optB86b-vdW gives rhombohedral CuI in R-3m, no. 166 a net moment per formula unit of 0.00 μB.

r²SCAN+SOC predicts that LiSmPd<sub>2</sub>P<sub>2</sub> in P-3m1, no. 164 (remark: another spin order may be lower) has a net magnetic moment of 5.45 μB per formula unit.

LDA gives Cu<sub>2</sub>CoSn in Cmcm, no. 63 (remark: doubtful) a total spin moment of 0.29 μB/formula unit.

r²SCAN predicts that Fe<sub>5</sub>CoPd<sub>2</sub> in R-3m, no. 166 has a magnetic moment per formula unit of 17.83 μB.

SOGGA11 predicts that CoC<sub>4</sub>N<sub>2</sub>H<sub>4</sub>Br<sub>2</sub> in Cmmm, no. 65 (remark: another spin order may be lower) has a magnetic moment of 1.00 μB/formula unit.

GGA-PBEsol predicts that HfTa2CrC3 in R3m has a net moment per formula unit of 0.31 μB.

r²SCAN gives Cu<sub>24</sub>Al<sub>7</sub>As in Pm-3m, no. 221 a total spin moment per formula unit of 0.00 μB.

r²SCAN+rVV10 predicts that KGaS2 in C2/c has a net magnetic moment of 0.00 μB/formula unit.

GGA-PBEsol gives Hf2FeIr in P4/mmm a magnetic moment per formula unit of 0.72 μB.

r²SCAN+rVV10 predicts that TlIn<sub>3</sub>S<sub>5</sub> in C2/m, no. 12 has a magnetic moment of 0.00 μB per formula unit.

r²SCAN gives LaNiC<sub>2</sub> in Amm2, no. 38 a total magnetic moment per formula unit of 0.00 μB.

r²SCAN gives PtSi<sub>2</sub> in P4/mmm, no. 123 a net moment of 0.00 μB/formula unit.